First-principles data

| Crystal | Space group | Functional | Remark | Result |
|---|---|---|---|---|
| TiAg3 | P4/nmm | EAM (force field) | - | volume of the conventional unit cell (Z = 2) 139.2 Å³ |
| Na4CrOsW2O12 | P-1 | r2SCAN+U | - | unit cell volume 220.0 Å³; number of atoms in the cell 20 |
| Ta5Mo3 | Im-3m | EAM (force field) | - | unit cell volume 272.0 Å³; number of atoms in the cell 16; volume per atom 17.00 Å³ |
| PdAs2O6 | P-31m | DFT (PBE) | - | unit cell volume 98.85 Å³; number of atoms in the cell 9 |
| CsCuC2 | P4_2/mmc | r2SCAN-L | - | conventional cell volume 221.5 Å³; number of atoms in the cell 8; volume per atom 27.69 Å³ |
| Na2Cu2HfTe4 | C2/m | DFT (PBEsol) | - | volume of the conventional unit cell 445.9 Å³; number of atoms in the cell 18 |
| BaVMnP2 | F222 | DFT (PBEsol) | not the ground state | conventional cell volume (Z = 12) 1113 Å³ |
| Sc2MnTiO6 | R3 | PET-OMat-S (machine-learned potential) | - | conventional cell volume (hexagonal axes) 348.3 Å³; number of formula units Z 3; volume per atom 11.61 Å³ |
| CsIn6Sn | R-3m | r2SCAN meta-GGA | - | unit cell volume (hexagonal axes, 48 atoms) 1634 Å³; volume per atom 34.04 Å³ |
| BaCuGa | P-6m2 | HSE06 hybrid DFT | - | conventional cell volume 82.26 Å³; number of formula units Z 1; volume per atom 27.42 Å³ |
| HfSi3O8 | P2 | PET-OMat-S (machine-learned potential) | - | volume of the unit cell (12 atoms) 107.1 Å³ |
| In2IClBr4 | P1 | MACE-MPA-0+D3(BJ) (machine-learned potential) | - | cell volume 259.9 Å³; number of formula units Z 1 |
| spinel MgV2O4 | Fd-3m | r2SCAN+rVV10 | not the ground state | conventional cell volume 586.7 Å³; number of atoms in the cell 56 |
| Be3Hg2SSe4 | R3m | BEEF-vdW | - | unit cell volume (hexagonal axes, Z = 3) 653.4 Å³ |
| La2Ru3Ni | R-3m | N12 | - | conventional cell volume (hexagonal axes) 322.3 Å³; number of atoms in the cell 18 |
| Cs2CrO4 | C2/m | DFT (PBE) | - | cell volume V 640.9 Å³; number of atoms in the cell 28; volume per atom 22.89 Å³ |
| NaCl-type BaS | - | SCAN | - | unit cell volume 264.2 Å³; number of atoms in the cell 8 |
| Sn2PbSi5 | P-42m | HSE06 hybrid DFT | - | unit-cell volume (Z = 1) 205.1 Å³ |
| LuRu3C | Pm-3m | DFT-LDA | - | unit-cell volume (Z = 1) 66.54 Å³ |
| HfVW2 | F-43m | WC | - | volume of the unit cell (Z = 4) 258.1 Å³ |
| UPtP2 | P4/nmm | r2SCAN meta-GGA | doubtful | conventional cell volume (8 atoms) 139.3 Å³ |
| Ru3AuAlB7 | Pm | PET-OMat-S (machine-learned potential) | - | conventional cell volume (Z = 1) 125.2 Å³; volume per atom 10.43 Å³ |
| TiSi3NbC5 | P3m1 | GAM | - | unit cell volume (10 atoms) 115.9 Å³ |
| Na2HgSiS2Se2 | Fmm2 | r2SCAN meta-GGA | - | conventional cell volume (32 atoms) 841.3 Å³; volume per atom 26.29 Å³ |
| VW2Si6 | Immm | MACE-MPA-0 (machine-learned potential) | - | unit cell volume (18 atoms) 240.2 Å³ |
| TmNi2B2C | I4/mmm | HSE06 hybrid DFT | - | volume of the unit cell 125.2 Å³; number of atoms in the cell 12 |
| TiS | P4/nmm | DFT (PBE) | doubtful: it relaxed to a cell whose proportions differ from the given one's by over 8% | unit cell volume 66.09 Å³; number of formula units Z 2; volume per atom 16.52 Å³ |
| Ca2H3PO6 | P-62m | MACE-MPA-0 (machine-learned potential) | - | volume of the unit cell (Z = 1) 134.4 Å³ |
| CsBi3Se5 | Pnma | DFT (PBE) | - | cell volume V (36 atoms) 1234 Å³ |
| Al4B4N7P | Pmm2 | r2SCAN+D3(BJ) | - | unit cell volume 194.5 Å³; number of formula units Z 1 |
| AgIn2AsS2 | I-4m2 | MS2 | - | conventional cell volume (Z = 2) 309.4 Å³ |
| GaAlH4S2BrCl5 | P1 | r2SCAN+rVV10 | - | volume of the unit cell 297.8 Å³; number of formula units Z 1; volume per atom 21.27 Å³ |